Simulation summary

Cu2FeRh3O7 [R3m] was studied in r2SCAN+U, where its cell volume V (hexagonal axes, Z = 3) equals 448.5 Å³. Within PET-OMAD-S (machine-learned potential), CSi3 [P3m1] is found to have a cell volume V of 57.97 Å³ and a number of formula units Z of 1. Within optB88-vdW, V2CN [P-6m2] is found to have a cell volume V (Z = 1) of 41.42 Å³. Within rVV10, MgGe2SnO5 [P3m1] is found to have a cell volume V of 135.7 Å³, a number of formula units Z of 1 and a volume per atom of 15.07 Å³. Rb3Cu2F6 [I4/mmm] was studied in r2SCAN+U, where its cell volume V (22 atoms) equals 369.6 Å³ and its volume per atom equals 16.80 Å³. ScMg2H6 [I4/mmm] was studied in PBE, where its cell volume V equals 161.6 Å³ and its number of formula units Z equals 2. Within HSE06, Co2RhNi3Zn6 [Immm] is found to have a cell volume V (Z = 2) of 287.5 Å³. Within r2SCAN, LuMgPtIn [F-43m] is found to have a cell volume V (Z = 4) of 307.5 Å³ and a volume per atom of 19.22 Å³.